With PBEsol+DMFT, we obtain for Ag1 Al3 Mn2 [No. 123] (-4.5% strain along [001], no Poisson relaxation) a largest paramagnetic-state d-shell local moment at long times of 1.857 μ_B and a largest instantaneous d-shell moment m_inst of 2.500 μ_B.

Calculations on Cd1 O3 Ti1 [No. 33] with r2SCAN yield an electron band mass of 1.60 mₑ.

With r2SCAN+rVV10, we obtain for the (001) face of Cl5 Cs1 Hg2 [No. 11] a surface IP of 7.00 eV.

With r2SCAN, we obtain for Ba3 O4 P2 Se4 [No. 2] an effective mass of holes at 6° to the ac-plane normal of 0.49 mₑ and a m_h* (∥ a) of 0.97 mₑ.